First-principles data

r2SCAN+rVV10 run on SnTlY (I4_1/amd, #141) finished: unit-cell volume (Z = 8) = 621.4 Å³
GGA-PBEsol run on Ag3CuSn2 (Immm) finished: unit-cell volume = 226.0 Å³, number of formula units Z = 2, volume per atom = 18.83 Å³
r²SCAN run on BaGaInS4 (P4/nbm, #125) finished: unit-cell volume = 376.7 Å³, number of formula units Z = 2, volume per atom = 26.91 Å³
DFT-LDA run on BrCs2I5Ti (I4mm, #107) finished: unit-cell volume = 657.4 Å³, number of atoms in the cell = 18
rVV10 run on Mo2S3Te (C2/m, #12) finished: unit-cell volume = 496.8 Å³, number of formula units Z = 4
GGA-PBEsol run on PbSnTe2 (P4/mmm, #123) finished: unit-cell volume (4 atoms) = 128.5 Å³
MACE-MPA-0 (machine-learned potential) run on AlBN4Y2 (Cm, #8) finished: unit-cell volume = 214.9 Å³, number of atoms in the cell = 16
PET-OMat-S (machine-learned potential) run on GeSc2Te (R-3m, #166) finished: unit-cell volume (hexagonal axes) = 282.0 Å³, number of formula units Z = 3, volume per atom = 23.50 Å³